Computed values

| Formula | Space group | Method | Unit cell volume (Z = 1) [Å³] | Volume per atom [Å³] |
|---|---|---|---|---|
| TaSnMo$_2$Se$_8$ | No. 187 | PBE+D3(BJ) | 256.8 | 21.40 |